## tetragonal Th2N2Te (space group I4/mmm), at 300 K
DFT-r2SCAN results
median MFP of heat-carrying phonons: 20 nm
median group velocity of heat-carrying phonons: 2.2 km s⁻¹
median relaxation time τ of the heat carriers: 12 ps

## orthorhombic SrCoAl2 (space group Cmcm)
DFT-HSE06 results
V/N: 20.6 A^3/atom

## monoclinic Eu3(BO3)2 (space group C2/c)
DFT-r2SCAN results
formation energy: -3.04 eV atom⁻¹

## Nb3Si2 (space group P4/mbm), (101) surface, 10.8 Å film
mBEEF results
remark: doubtful: it includes the strain energy of another functional's geometry
surface energy: 2.46 J m-2

## rhombohedral InUI6 (space group R-3)
r²SCAN+U results
magnetic moment: 0.00 μ_B/atom

## trigonal WCdInF6 (space group P312)
WC results
remark: doubtful: a missing or small moment may come from starting with too little spin, or none
density of states N(E) averaged over approximately E_F ± 0.2 eV: 1.433 states/eV per atom

## Pnma NiGe(101)/Fd-3m Ge(111)
r²SCAN+rVV10 results
minimum interfacial distance: 2.35 Å
interfacial dipole: -0.214 eV

## hexagonal UHCl2 (space group P6_3/mmc)
r²SCAN+rVV10 results
E_above_hull: 19 meV per atom
cohesive energy E_c: 4.45 eV atom⁻¹
density ρ: 6.01 g/cm3
formation energy E_f calculated with spin–orbit coupling (SOC): -1.666 eV atom⁻¹

## orthorhombic MgSiPAs (space group I2_12_12_1)
BEEF-vdW results
formation energy: -0.37 eV atom⁻¹

## tetragonal Ca2SnGe2 (space group P4/mbm)
DFT-r2SCAN results
EFG tensor eigenvalue V_zz for Ge: -11.2 ×10²¹ V/m²
asymmetry parameter of the electric field gradient at Ge: 0.34
Ge NQCC (absolute value): 53.2 MHz
highest Ge NQR frequency: 8.78 MHz

## orthorhombic HgCdS2 (space group Pna2_1)
r²SCAN + spin-orbit coupling results
remark: The undoped crystal's own electrons and holes change the coefficient by 10 μV/K or more up to 10¹⁹ per cm³ at 900 K, and the second set's often at heavier doping and lower temperature too. Those values hang on the gap, and on giving electrons and holes the same relaxation time. r2SCAN usually makes a gap too narrow. HSE06 gives these bands a gap of 1.33 eV
thermopower of the undoped material at 600 K assuming DOS-proportional scattering: -576 μV K⁻¹
thermopower of the undoped material at 900 K assuming DOS-proportional scattering: -371 μV K⁻¹

## La2Ir3CuSn4 (space group P-4m2)
DFT-r2SCAN results
Cu NQCC (absolute value): 10.6 MHz
highest Cu NQR frequency: 5.32 MHz

## monoclinic BaNbF7(10-1) surface (space group P2_1/m), outermost layer F, subsurface 2 F, F, Nb, Ba and 2 F
DFT-r2SCAN results
shift of the outer F atoms toward the vacuum, relative to the slab midplane: -0.04 Å

## monoclinic Cs4NpBr7 (space group C2/m)
r²SCAN+rVV10 shifted to the HSE06 gap results
static index of refraction (electronic only): 1.66
electronic contribution to the dielectric constant: 2.76
n(589 nm): 1.69
birefringence in the long-wavelength limit: 0.020
double refraction for 589 nm light: 0.025
Abbe coefficient: 35

## tetragonal Li2Mg3Au2Cd (space group P-4m2)
DFT-r2SCAN results
volume-normalized absorption cross section of a small nanosphere in water (400–700 nm): 33 μm²/μm³
volume-normalized absorption cross section of a small nanosphere in water (700–1350 nm): 1.6 μm²/μm³

## Cu2PdTe4 (space group Imma)
DFT-r2SCAN results
3d-projected electron count per Cu site in the occupied bands: 9.7
barycentre of the filled part of the Cu 3d band referenced to the Fermi energy: -3.10 eV
4d-projected electron count per Pd site in the occupied bands: 9.1
barycentre of the filled part of the Pd 4d band referenced to the Fermi energy: -3.88 eV
5s-projected electron count per Te site in the occupied bands: 1.9
barycentre of the filled part of the Te 5s band referenced to the Fermi energy: -11.62 eV

## monoclinic KEuGeS4 (space group P2_1)
r²SCAN+rVV10 results
d_NN(Ge–S): 2.18 Å
d_NN(Eu–S): 2.85 Å
d_NN(K–S): 3.20 Å

## SrZn5 (space group P6/mmm), (10-11) surface, ending in half a plane of Zn over Zn and SrZn2
DFT-r2SCAN results
direction-averaged surface stress (tensile positive): 0.4 N/m

## orthorhombic CsErZnSe3 (space group Cmcm), Zn-site Li, in the growth that favours it most
r²SCAN+rVV10 with HSE06 band edges results
remark: further charges may be stable
formation energy (charge +1, Fermi level at VBM): 0.98 eV
formation energy (charge 0, Fermi level at VBM): 0.80 eV
formation energy (charge -1, Fermi level at VBM): 1.00 eV

## FeNi14Ru (space group Amm2)
DFT-r2SCAN results
3d-projected electron count per Fe site in the occupied bands: 6.6
barycentre of the filled part of the Fe 3d band referenced to the Fermi energy: -3.48 eV
3d-projected electron count per Ni site in the occupied bands: 8.8
barycentre of the filled part of the Ni 3d band referenced to the Fermi energy: -2.35 eV
4d-projected electron count per Ru site in the occupied bands: 7.5
barycentre of the filled part of the Ru 4d band referenced to the Fermi energy: -3.08 eV

## tetragonal Mn3WN4 (space group I-42m)
DFT-r2SCAN results
density ρ: 6.73 g/cm3
cohesive energy E_c: 5.25 eV atom⁻¹

## monoclinic Cu2CdGeTe2S2 (space group C2), Cu-site Mg
r²SCAN with HSE06 band edges results
trap level E_t − E_v (+/0): 1.03 eV
trap depth E_c − E_t (+/0): 0.01 eV

## trigonal LaY2Se3 (space group P-3m1)
r²SCAN+rVV10 results
spectral position of the reflectivity minimum: 390 nm
reflectivity at the dip: 7 %

## orthorhombic Th2O(PO4)2 (dithorium oxide phosphate) (space group Cmce), (001) slab, outermost layer O, subsurface P
DFT-r2SCAN results
shift of the outer O atoms toward the vacuum, relative to the slab midplane: -0.03 Å